DFT results

r²SCAN run on SrRhIrGe2 (space group I-4m2) (remark: metallic, and in good metals electrons carry most of the heat) finished: carrier thermal conductivity at 300 K according to the Wiedemann–Franz law = 43 W/(m·K), K/G = 1.46, longitudinal sound velocity = 4.49 km/s, transverse sound velocity = 2.69 km/s, average sound velocity = 2.97 km/s, Debye temperature (ΘD) = 331 K, minimum lattice thermal conductivity = 0.77 W/(m·K)
r²SCAN + SOC run on TaSe3 (space group P21/m), hole carriers (remark: The undoped crystal's own electrons and holes change the coefficient by 10 μV/K or more up to 10²⁰ per cm³ at 300 K, up to 10²¹ at 600 K and up to 10²¹ at 900 K, and the second set's often at heavier doping and lower temperature too. Those values hang on the overlap, and on giving electrons and holes the same relaxation time. r2SCAN can close a real gap. HSE06 gives these bands no gap) finished: peak relaxation-time-normalized power factor at 300 K = 6.8 ×10¹⁰ W/(m K² s), peak relaxation-time-normalized power factor at 600 K = 6.3 ×10¹⁰ W/(m K² s), peak relaxation-time-normalized power factor at 900 K = 5.3 ×10¹⁰ W/(m K² s)